Calculated properties

According to MACE-MPA-0 (machine-learned potential), PdPt2Te3Se3 [R3, no. 146] has a V/N of 23.6 Å³ per atom.
At the r²SCAN level, CaCoN3 [C2/m] shows a V/N of 14.7 Å³ per atom.
According to r²SCAN, Y2Ru2Si2C [C2/m, no. 12] has a V/N of 16.8 Å³ per atom.
At the r2SCAN+rVV10 level, InAlSnO5 [P2/m] shows a V/N of 12.4 Å³ per atom.
According to r²SCAN, NaAgF2 [P63/mmc, no. 194] has a V/N of 13.2 Å³ per atom.
According to GGA-PBEsol, ScNaTe2 [R3m] has a V/N of 31.2 Å³ per atom.
At the r²SCAN level, LiScSeS [P3m1] shows a V/N of 21.0 Å³ per atom.
At the r²SCAN level, Ca3EuCl4F4 [P4mm, no. 99] shows a V/N of 17.7 Å³ per atom.